Calculated properties

With r²SCAN, we obtain for ordered MgGa0.5Al0.5 (space group P4/mmm) a modulus of the gallium nuclear quadrupole coupling e²Qq/h of 7.03 MHz, a max. NQR freq. (Ga) of 3.51 MHz, a V_zz(Al) of -1.06 ×10²¹ V/m², an asymmetry parameter of the electric field gradient at Al of 0.00, a modulus of the aluminum nuclear quadrupole coupling e²Qq/h of 3.76 MHz and a max. NQR freq. (Al) of 1.13 MHz. With r²SCAN, we obtain for B substituting for Si at the sevenfold-coordinated CoSi2(001)/Si(001) interface (1.69·10¹⁴ at./cm²) (remark: another sort of site lies lower; the contact is strongly strained; an idealized interface; this method failed its lab check) an energy change on moving the impurity from the main interface site to a substitutional site in the silicon interior of 0.32 eV, an energy at the substitutional site in the seventh Si atomic layer relative to the main interface site of 0.21 eV, a solute energy relative to the main interface site (Si site, third atomic layer on the Si side) of 0.01 eV, an E_rel (substitutional, Si atomic layer 2, main interface site = 0) of 0.00 eV, a substitutional impurity energy in the first atomic plane of silicon, referenced to the principal interfacial site of 0.12 eV and an energy on the Co site in the third CoSi2 atomic layer relative to the main interface site of -0.47 eV. With r2SCAN with HSE06 band edges, we obtain for Pr_Zn in defect chalcopyrite ZnGa2Se4 (at the allowed chemical potentials that minimize its formation energy) a formation energy (charge +1, Fermi level at VBM) of 0.49 eV, a formation energy (charge 0, Fermi level at VBM) of 2.95 eV and a formation energy (charge -1, Fermi level at VBM) of 5.20 eV. With r2SCAN+U, we obtain for MgMnP2O7 (space group P-1) an average QTAIM charge of Mg of 1.79 e, an average QTAIM charge of Mn of 1.61 e, an average QTAIM charge of P of 3.90 e and an average QTAIM charge of O of -1.60 e. With GGA-PBEsol, we obtain for BaCaCu4Si4 (space group Cmmm) (on the lattice of BaCaAu4Si4) a DOS near E_F (about ±0.2 eV) of 0.398 states/eV per atom. Calculations on SrCuAu2 (space group R-3m) with r²SCAN yield a width of the energy range where the principal components of Re ε differ in sign of 0.00 eV and an average interband ε₂ between 800 and 2500 nm of 33. With r2SCAN with HSE06 band edges, we obtain for O_N in K2Sn(NH2)6 (space group R-3) (chemical potentials set by the host's decomposition products) (remark: further charges may be stable) a formation energy (charge +1, Fermi level at VBM) of -1.65 eV and a formation energy (charge -1, Fermi level at VBM) of 4.79 eV. Calculations on CuGa3 (space group Immm) with r²SCAN yield a CIELAB lightness L* of 91, an a* of -2, a yellowness (b*) of -3 and a chroma in the CIE L*a*b* colour space of 4. Calculations on hole carriers in CaMgP2Se6 (space group R3) with r2SCAN+SOC yield a peak thermoelectric power factor per relaxation time at 300 K of 12 ×10¹⁰ W/(m K² s), a peak thermoelectric power factor per relaxation time at 600 K of 17 ×10¹⁰ W/(m K² s) and a peak thermoelectric power factor per relaxation time at 900 K of 22 ×10¹⁰ W/(m K² s). With r²SCAN, we obtain for a (010)-oriented surface of Sc4MgAg3 (space group Pmmm) a γ_surf of 1.19 J/m². With r2SCAN with HSE06 band edges, we obtain for Ge_Se in olivine-type Mg2GeSe4 (Wyckoff position 8d at (0.17, 0.52, 0.25)) a free-to-bound emission linewidth at 300 K (hole capture in charge state +1) of 0.41 eV. With r²SCAN, we obtain for VNi9Zn2 (space group P4/mmm) a V/N of 10.9 Å³ per atom. Calculations on TmCuGe (space group P63/mmc) with r²SCAN yield a width of the energy range where the principal components of Re ε differ in sign of 0.21 eV and an average interband ε₂ between 800 and 2500 nm of 27. Calculations on rhombohedral KLaO2 (10-14) grown on cubic CaO (100) with r2SCAN+rVV10 yield an interface separation energy of 0.546 J/m², a shortest film–substrate distance of 2.49 Å and an interface dipole barrier of -0.494 eV. Calculations on Zn substituting for Al, Ga or In at the In0.5Al0.5As/In0.5Ga0.5As(001) interface (1.44·10¹⁴ at./cm²) with HSE yield a site energy when replacing gallium in the interior of In0.5Ga0.5As, with the main interface site taken as zero of -0.03 eV, a relative energy E_rel at the gallium site in the 4th atomic plane of In0.5Ga0.5As (main interface site as reference) of 0.00 eV, an energy at the Ga site in the second atomic layer of In0.5Ga0.5As relative to the main interface site of 0.03 eV and a site energy when replacing aluminum in the interior of In0.5Al0.5As, with the main interface site taken as zero of 0.14 eV. Calculations on La3PdO (space group Pnma) with r²SCAN yield a V_zz(O) of 0.86 ×10²¹ V/m², an asymmetry parameter of the electric field gradient at O of 0.43, a modulus of the oxygen nuclear quadrupole coupling e²Qq/h of 0.533 MHz and a max. NQR freq. (O) of 0.155 MHz.